Crystal  Symmetry  Method  Result
Bi4 O18 Sr2 Ti5  P1  r2SCAN+SOC  spin-orbit-induced spin splitting in the valence band 0.00 meV; magnitude of the conduction-band spin splitting 14 meV; linear spin-splitting coefficient of the conduction band 0.22 eV Å
Mg3O(OH)4  P-3m1  r2SCAN+SOC  spin-orbit-induced spin splitting in the valence band 0.00 meV; valence-band spin-splitting constant 0.00 eV Å; magnitude of the conduction-band spin splitting 0.00 meV; linear spin-splitting coefficient of the conduction band 0.00 eV Å
Ba1 Pd1 Se3 Th1  Cmcm  r2SCAN+SOC  spin-orbit-induced spin splitting in the valence band 0.00 meV; valence-band spin-splitting constant 0.00 eV Å; magnitude of the conduction-band spin splitting 0.00 meV; linear spin-splitting coefficient of the conduction band 0.00 eV Å
C6H11N9O10  P21  r2SCAN+SOC  spin-orbit-induced spin splitting in the valence band 0.00 meV; magnitude of the conduction-band spin splitting 0.00 meV
TlAlTe2  C2/m  r2SCAN+SOC  spin-orbit-induced spin splitting in the valence band 0.00 meV; valence-band spin-splitting constant 0.00 eV Å; magnitude of the conduction-band spin splitting 0.00 meV; linear spin-splitting coefficient of the conduction band 0.00 eV Å
Ga2 Se2 Te1  Cc  r2SCAN+SOC  spin-orbit-induced spin splitting in the valence band 5 meV; valence-band spin-splitting constant 0.18 eV Å; magnitude of the conduction-band spin splitting 9 meV; linear spin-splitting coefficient of the conduction band 0.35 eV Å
Li2 Na3 Np1 O6  C2/m  r2SCAN+SOC  spin-orbit-induced spin splitting in the valence band 0.00 meV; valence-band spin-splitting constant 0.00 eV Å; magnitude of the conduction-band spin splitting 0.00 meV; linear spin-splitting coefficient of the conduction band 0.00 eV Å
K3BaCu7S6  C2/m  r2SCAN+SOC  spin-orbit-induced spin splitting in the valence band 0.00 meV; valence-band spin-splitting constant 0.00 eV Å; magnitude of the conduction-band spin splitting 0.00 meV; linear spin-splitting coefficient of the conduction band 0.00 eV Å
Al1 B2 Lu1 O6  R-3  r2SCAN+SOC  spin-orbit-induced spin splitting in the valence band 0.00 meV; valence-band spin-splitting constant 0.00 eV Å; magnitude of the conduction-band spin splitting 0.00 meV; linear spin-splitting coefficient of the conduction band 0.00 eV Å
ordered CsK0.5Na0.5S  Ibam  r2SCAN+SOC  spin-orbit-induced spin splitting in the valence band 0.00 meV; valence-band spin-splitting constant 0.00 eV Å; magnitude of the conduction-band spin splitting 0.00 meV; linear spin-splitting coefficient of the conduction band 0.00 eV Å
CH4MoN2O4  P2/c  r2SCAN+SOC  spin-orbit-induced spin splitting in the valence band 0.00 meV; valence-band spin-splitting constant 0.00 eV Å; magnitude of the conduction-band spin splitting 0.00 meV; linear spin-splitting coefficient of the conduction band 0.00 eV Å
F7 Hg3 K1  C2/m  r2SCAN+SOC  spin-orbit-induced spin splitting in the valence band 0.00 meV; valence-band spin-splitting constant 0.00 eV Å; magnitude of the conduction-band spin splitting 0.00 meV; linear spin-splitting coefficient of the conduction band 0.00 eV Å
Ba1 I5 Nb1 O16  Cc  r2SCAN+SOC  spin-orbit-induced spin splitting in the valence band 0.00 meV; magnitude of the conduction-band spin splitting 32 meV
Ac1 La1 O4  Cm  r2SCAN+SOC  spin-orbit-induced spin splitting in the valence band 11 meV; magnitude of the conduction-band spin splitting 8 meV
K2La4Cu4S9  C2/m  r2SCAN+SOC  spin-orbit-induced spin splitting in the valence band 0.00 meV; valence-band spin-splitting constant 0.00 eV Å; magnitude of the conduction-band spin splitting 0.00 meV; linear spin-splitting coefficient of the conduction band 0.00 eV Å
Cu1 La1 Sr1 Te3  Pnma  r2SCAN+SOC  spin-orbit-induced spin splitting in the valence band 0.00 meV; valence-band spin-splitting constant 0.00 eV Å; magnitude of the conduction-band spin splitting 0.00 meV; linear spin-splitting coefficient of the conduction band 0.00 eV Å